DFT results

cubic Na-Hg compound NaHg2 (Fd-3m) was studied in r2SCAN meta-GGA, where its volume of the unit cell (Z = 8) equals 624.1 Å³.
cubic lanthanum technetium oxide (La2Tc3O9) (I23) was studied in HSE06 hybrid DFT, where its conventional cell volume (Z = 4) equals 742.6 Å³.
Within r2SCAN+D3(BJ), 1T-Se2Ta (P-3m1) is found to have a unit cell volume (3 atoms) of 66.18 Å³ and a volume per atom of 22.06 Å³.
tetragonal strontium titanium tin oxide (Sr2TiSnO6) (P4/mmm) was studied in DFT (PBE), where its unit cell volume equals 132.4 Å³ and its number of atoms in the cell equals 10.
MgCo6Si2Ge4 (P-6m2) was studied in DFT (PBEsol), where its unit cell volume (13 atoms) equals 159.7 Å³.
Within r2SCAN meta-GGA, rhombohedral scandium tin sulfide (Sc2SnS) (R-3m) is found to have a cell volume (hexagonal axes) of 250.5 Å³, a number of formula units Z of 3 and a volume per atom of 20.87 Å³.
orthorhombic NiGe (Pnma) was studied in r2SCAN meta-GGA, where its unit cell volume equals 106.4 Å³, its number of formula units Z equals 4 and its volume per atom equals 13.30 Å³.
tetragonal Ti-W compound TiW3 (P4/mmm) was studied in PET-MAD-S 1.6 (machine-learned potential), where its volume of the unit cell (4 atoms) equals 63.84 Å³ and its volume per atom equals 15.96 Å³.
Within HSE06 hybrid DFT, Mg2Hg3Te5 (F222) is found to have a unit cell volume of 1387 Å³ and a number of atoms in the cell of 40.
Within DFT (PBE), orthorhombic HfO4Si (Cmmm) is found to have a unit-cell volume of 123.0 Å³, a number of formula units Z of 2 and a volume per atom of 10.25 Å³.
Within DFT (PBE), tetragonal In-Bi compound InBi (P4/nmm) is found to have a cell volume of 125.2 Å³ and a number of atoms in the cell of 4.
Within PBE+D3(BJ), monoclinic BiSb3SeTe5 (Cm) is found to have a volume of the conventional unit cell of 607.3 Å³, a number of formula units Z of 2 and a volume per atom of 30.36 Å³.